At the r2SCAN+rVV10 level, trigonal BCl2Zr2 in P-3m1 shows an average volume per atom of 19.2 Å³/atom.